| crystal | symmetry | method | result |
|---|---|---|---|
| InHgPSe | R3m | r2SCAN+rVV10 | cell volume (hexagonal axes) 323.8 Å³; number of formula units Z 3 |
| CaOHF | Pmn2_1 | r²SCAN | conventional cell volume (8 atoms) 97.12 Å³ |
| BiPd2Dy | Fm-3m | r²SCAN | unit cell volume (Z = 4) 325.8 Å³ |
| ScInO3 | R3c | r²SCAN | cell volume V (hexagonal axes, Z = 6) 366.9 Å³ |